formula  space group  method  heat of formation [eV per atom]
tetragonal ReAlSi  I4mm  r2SCAN+rVV10  -0.51